Compound  Space group  Case  Method  Median free path ℓ of the phonons that carry heat [nm]  Thermal-conductivity-weighted median phonon group velocity [km s⁻¹]  Median lifetime of the phonons responsible for heat conduction [ps]
monoclinic LaTaO$_{4}$ (lanthanum orthotantalate)  C2/c, #15  600 K  DFT-r2SCAN  4.4  2.5  1.9
MgMnO3  Pnma  at 600 K  r2SCAN+U  11  4.6  2.0
half-Heusler SnAuEr  -  300 K  DFT-r2SCAN  49  1.9  25
rock-salt ScSe  Fm-3m  at 300 K  DFT-r2SCAN  17  3.0  4.5
monoclinic Lu$_{2}$Si$_{2}$O$_{7}$ (lutetium disilicate)  P2$_{1}$/c, #14  600 K  DFT-r2SCAN  27  2.9  8.5
HfV2F8  C2/m  at 300 K  r2SCAN+U  26  2.5  8.7
monoclinic Sr$_{3}$AsP  P2$_{1}$/c, #14  600 K  r2SCAN+rVV10  12  2.0  5.7
monoclinic LiYW$_{2}$O$_{8}$ (lithium yttrium double tungstate)  P2/c, #13  300 K  DFT-r2SCAN  5.0  2.1  2.6